{"compound": "In2O3-SiO2-SnO2 glass (molar ratio 58.7:28.6:12.7)", "method": "r2SCAN with HSE06's shift", "remark": "a learned potential made the glass", "refractive index at a wavelength of 633 nm": 2.001}
{"compound": "SnO2-ZnO-ZrO2 glass (molar ratio 56:38:6)", "method": "r2SCAN with HSE06's shift", "remark": "a learned potential made the glass", "refractive index at a wavelength of 633 nm": 2.081}